Calculations on D019 Ti<sub>3</sub>Sn with DFT (PBEsol) yield a unit cell volume (8 atoms) of 138.5 Å³. With optB88-vdW, we obtain for rocksalt indium nitride (space group Fm-3m, #225) a unit cell volume (8 atoms) of 104.0 Å³. Calculations on BaFCl (space group P4/nmm) with PW91 yield a unit cell volume of 144.0 Å³ and a number of atoms in the cell of 6. Calculations on chromium disilicide (space group Fddd, #70) with DFT (PBEsol) yield a conventional cell volume (Z = 8) of 277.8 Å³. Calculations on Ba<sub>2</sub>Sr<sub>3</sub>Ta<sub>2</sub>Nb<sub>2</sub>O<sub>15</sub> (space group P3m1, #156) with DFT (PBEsol) yield a volume of the unit cell (24 atoms) of 324.7 Å³. Calculations on ordered Cd<sub>0.5</sub>Zn<sub>0.5</sub>S (space group Pmn2<sub>1</sub>, #31) with r²SCAN+rVV10 yield a conventional cell volume (8 atoms) of 176.0 Å³. With DFT (PBEsol), we obtain for Fe<sub>2</sub>CoPd (space group P4/mmm, #123) a cell volume V (4 atoms) of 48.35 Å³. With DFT (PBE), we obtain for tetragonal lead titanate (space group P4mm, #99) a unit cell volume (5 atoms) of 70.27 Å³ and a volume per atom of 14.05 Å³. With WC, we obtain for RuCoMnNi (space group Pmmm, #47) a unit-cell volume of 45.18 Å³ and a number of formula units Z of 1. Calculations on Ba2CaSb2 (space group P-3m1) with DFT-LDA yield a unit cell volume (Z = 1) of 190.5 Å³. Calculations on NiPd<sub>2</sub>Cd<sub>4</sub> (space group I4/mmm, #139) with SOGGA yield a unit cell volume of 228.8 Å³ and a number of atoms in the cell of 14. With r²SCAN+SOC, we obtain for V<sub>3</sub>WAl<sub>2</sub>C<sub>2</sub> (space group P3m1, #156) a unit cell volume of 97.53 Å³ and a number of atoms in the cell of 8.